rhombohedral CuAsF6 (R-3, rhombohedral) by DFT-r2SCAN → total magnetic moment per formula unit 0.00 μB
hexagonal Ni2Co3Y (P6/mmm, hexagonal) by DFT-PBEsol → total magnetic moment per formula unit 4.7 μB
hexagonal ErMg2 (P63/mmc, hexagonal) by HSEsol (remark: other calculations of this phase find no net moment) → total magnetic moment per formula unit 3.41 μB
hexagonal Nb3IrS6 (P6322, hexagonal) by DFT-r2SCAN → total magnetic moment per formula unit 0.00 μB
triclinic ScLu7Gd8O24 (P-1, triclinic) by DFT-r2SCAN (remark: the magnetic order is undecided) → total magnetic moment per formula unit 0.00 μB
tetragonal La2PbS4 (I-42d, tetragonal) by DFT-HSE06 → total magnetic moment per formula unit 0.00 μB
hexagonal NbLa3Sb5 (P63/mcm, hexagonal) by r²SCAN+rVV10 → total magnetic moment per formula unit 0.00 μB
tetragonal BiTl2Sr (P4/mmm, tetragonal) by DFT-r2SCAN → total magnetic moment per formula unit 0.00 μB